Computed values

formula	symmetry	functional	remark	result
PbSi2	P3m1, No. 156	LDA	-	conventional cell volume (Z = 4) 295.3 Å³
GePd2Pt2	Pm, No. 6	BEEF-vdW	-	volume of the unit cell 83.49 Å³; number of formula units Z 1
chalcopyrite CuInS2	I-42d, No. 122	HSE	-	volume of the unit cell (16 atoms) 345.0 Å³; volume per atom 21.56 Å³
cubic CaGeO3 perovskite	Pm-3m	HISS	-	volume of the conventional unit cell (5 atoms) 51.07 Å³; volume per atom 10.21 Å³
tetragonal Co3La4O10	-	r2SCAN+U	-	cell volume V 415.8 Å³; number of atoms in the cell 34
CsHgBr3	Pm-3m	r2SCAN+rVV10	-	conventional cell volume (5 atoms) 171.0 Å³; volume per atom 34.20 Å³
AsLi2O12SbSr6	R-3, No. 148	GGA-PBEsol	-	unit-cell volume (hexagonal axes, 66 atoms) 888.3 Å³; volume per atom 13.46 Å³
Ba2IrAl	R3m	GGA-PBEsol	-	unit cell volume (hexagonal axes) 421.9 Å³; number of atoms in the cell 12
SiSrZn	P-6m2, No. 187	SCAN+rVV10	-	volume of the unit cell 70.82 Å³; number of atoms in the cell 3; volume per atom 23.61 Å³
BiGa3In3P5	Cm, No. 8	HSEsol	-	volume of the unit cell (24 atoms) 576.6 Å³; volume per atom 24.03 Å³
orthorhombic GeS	Pnma	rev-vdW-DF2	-	unit-cell volume 164.6 Å³; number of atoms in the cell 8; volume per atom 20.57 Å³
Fe4W	I4/m, No. 87	r2SCAN+rVV10	doubtful	conventional cell volume 110.8 Å³; number of atoms in the cell 10
lorandite (AsS2Tl)	-	PBE0	-	unit cell volume 904.3 Å³; number of formula units Z 8
Mg2NiO4Zn	Pm, No. 6	r²SCAN	-	unit-cell volume 93.49 Å³; number of atoms in the cell 8
F3GaH6N2	C2/m, No. 12	r2SCAN+D4	-	cell volume V 192.5 Å³; number of formula units Z 2; volume per atom 8.020 Å³
CsAgCl2	P4/nmm	LDA	-	cell volume V 226.0 Å³; number of atoms in the cell 8; volume per atom 28.25 Å³
Ag2CaGa	Pnma, No. 62	r²SCAN	-	unit cell volume (Z = 4) 332.1 Å³; volume per atom 20.76 Å³
LaPbRuSi	P21/m, No. 11	HSE	-	volume of the conventional unit cell 177.1 Å³; number of formula units Z 2
Ba3Hf2Te7	I4/mmm, No. 139	GGA-PBEsol	-	unit cell volume 853.9 Å³; number of atoms in the cell 24; volume per atom 35.58 Å³
ordered ScNbSn0.5Ge0.5	Imma, No. 74	TM	-	volume of the unit cell 479.4 Å³; number of atoms in the cell 24; volume per atom 19.98 Å³
Sn5C4Ge	I-4	r2SCANh	-	volume of the unit cell (20 atoms) 358.9 Å³
Co2Ni3Pt	P3m1, No. 156	EAM (force field)	-	volume of the unit cell (Z = 1) 69.81 Å³; volume per atom 11.63 Å³
CuGeNb	I4/mmm, No. 139	PET-OMat-S (machine-learned potential)	-	volume of the unit cell 181.4 Å³; number of formula units Z 4; volume per atom 15.11 Å³
CaGa2P2	P63/mmc	HSE	-	unit cell volume 210.8 Å³; number of atoms in the cell 10; volume per atom 21.08 Å³